Simulation summary

r2SCAN with HSE06 band edges gives Li on Sr's site in Sr3CaHf4O12 (space group Pm) (site 1a at 0.48 0 0.51) an unpaired-spin count for q = +1 of 0.00, an unpaired-spin count for q = 0 of 1 and an unpaired-spin count for q = -1 of 0.00.